Computed values

r²SCAN predicts that PuCaCs$_{2}$O$_{6}$ (Fm$\bar{3}$m) has a frequency of the uppermost O NQR line of 1.04 MHz.
r²SCAN gives ZrHfN$_{2}$ (P4/mmm) a bulk resistivity at room temperature of 14.7 μΩ·cm.
r²SCAN predicts that CaYCuZn (P4mm) has an electric field gradient V$_{zz}$ at Ca of -1.09 ×10²¹ V/m², a Ca-site field-gradient asymmetry parameter of 0.00, an abs(C$_{Q}$) for Ca of 1.08 MHz, a frequency of the uppermost Ca NQR line of 0.231 MHz, an electric field gradient V$_{zz}$ at Y of 2.21 ×10²¹ V/m² and an Y-site field-gradient asymmetry parameter of 0.00.
r²SCAN gives RhNb$_{4}$Ta$_{3}$ (P4/mmm) a bulk modulus B of 201 GPa.
HSE predicts that VZnNaCl$_{6}$ (P$\bar{3}$1c) has a theoretical bandgap energy of 2.83 eV.
r²SCAN gives PdRhGe$_{2}$ (P2$_{1}$/m) a mean Bader atomic volume of rhodium of 16.6 Å³, a mean Bader atomic volume of palladium of 17.0 Å³ and a mean Bader atomic volume of germanium of 14.4 Å³.
r²SCAN+rVV10 shifted to the HSE06 gap gives P (Pm) a theoretical absorption edge offset above E$_{g}$ of 0.48 eV, an absorption threshold for vertical transitions at α = 10 μm⁻¹ of 2.63 eV, a direct absorption coefficient at 589 nm of 0.00 per μm and an ideal solar cell efficiency for a 0.5 μm thick absorber with direct absorption only of 14.0 %.
r²SCAN gives the (10$\bar{1}$4) face of TaTiN$_{3}$ (R3c) a surface energy σ of 1.68 J m⁻².
r²SCAN+rVV10 gives CsCl-type barium telluride (temperature: 300 K) a phonon frequency below which 50% of the heat is carried for a grain size of 100 nm of 54 cm⁻¹ and a phonon frequency below which 90% of the heat is carried for a grain size of 100 nm of 84 cm⁻¹.
r²SCAN+rVV10 predicts that Li2CaNpBr8 (P-1) has a magnitude of the Np spin magnetic moment with spin-orbit coupling of 2.81 Bohr magnetons and a net spin magnetisation including spin-orbit coupling of 2.88 μB per formula unit.
r²SCAN+DMFT at 600 K with a fixed double counting gives Y2Re3Mn3Al2B2 (Cm) (double counting: fixed, kelvin: 600) a share of the density of states projected onto magnetic ions at the poorer gap edge in dynamical mean-field theory (0 if there is no gap or a wide band sets it) of 0.00 %.
r²SCAN+rVV10 gives NpY$_{3}$Li$_{4}$Te$_{8}$ (R$\bar{3}$m) a 4d orbital population per Y atom (occupied states) of 1.8, a 6d orbital population per Np atom (occupied states) of 2.1, a 5f orbital population per Np atom (occupied states) of 4.2, a centre of gravity of the occupied Np 5f states with respect to the top of the valence band of -0.76 eV, a 5s orbital population per Te atom (occupied states) of 1.7 and a centre of gravity of the occupied Te 5s states with respect to the top of the valence band of -10.86 eV.